Calculated properties

When TaGa2 (space group Cmcm) is calculated with r²SCAN (remark: metallic, and in good metals electrons carry most of the heat), the bulk over shear modulus is 1.56, the longitudinal sound speed is 5.05 km/s, the transverse sound speed is 2.97 km/s, the mean sound speed is 3.29 km/s, the Debye temperature is 388 K and the minimum lattice thermal conductivity is 0.96 W/(m K). When AuNb$_2$Ti (space group #99) is calculated with r²SCAN (remark: metallic, and in good metals electrons carry most of the heat), the bulk over shear modulus is 3.40, the longitudinal sound speed is 4.73 km/s, the transverse sound speed is 2.17 km/s, the mean sound speed is 2.45 km/s, the Debye temperature is 281 K and the minimum lattice thermal conductivity is 0.75 W/(m K). We ran r²SCAN on La4Pt3Zn (space group Pmm2) (remark: metallic, and in good metals electrons carry most of the heat) and found that its bulk over shear modulus is 4.63, its longitudinal sound speed is 3.13 km/s, its transverse sound speed is 1.28 km/s, its mean sound speed is 1.45 km/s, its Debye temperature is 146 K and its minimum lattice thermal conductivity is 0.36 W/(m K). When SnAs$_2$ (space group #205) is calculated with r2SCAN+rVV10 (remark: metallic, and in good metals electrons carry most of the heat), the bulk over shear modulus is 2.54, the longitudinal sound speed is 4.01 km/s, the transverse sound speed is 2.03 km/s, the mean sound speed is 2.28 km/s, the Debye temperature is 236 K and the minimum lattice thermal conductivity is 0.54 W/(m K). When La$_2$Ca$_2$N$_3$ (space group #12) is calculated with r²SCAN, the bulk over shear modulus is 1.65, the longitudinal sound speed is 5.35 km/s, the transverse sound speed is 3.10 km/s, the mean sound speed is 3.44 km/s, the Debye temperature is 376 K and the minimum lattice thermal conductivity is 0.87 W/(m K). When ZrCsPS$_5$ (space group #2) is calculated with r2SCAN+rVV10, the bulk over shear modulus is 1.80, the longitudinal sound speed is 2.71 km/s, the transverse sound speed is 1.53 km/s, the mean sound speed is 1.71 km/s, the Debye temperature is 168 K and the minimum lattice thermal conductivity is 0.35 W/(m K). When Zn$_2$TeF$_8$ (space group #12) is calculated with r²SCAN, the bulk over shear modulus is 3.11, the longitudinal sound speed is 4.63 km/s, the transverse sound speed is 2.20 km/s, the mean sound speed is 2.47 km/s, the Debye temperature is 312 K and the minimum lattice thermal conductivity is 0.90 W/(m K). When BaNiFeF7 (space group Cc) is calculated with r2SCAN+U, the bulk over shear modulus is 2.07, the longitudinal sound speed is 4.70 km/s, the transverse sound speed is 2.55 km/s, the mean sound speed is 2.84 km/s, the Debye temperature is 359 K and the minimum lattice thermal conductivity is 0.98 W/(m K).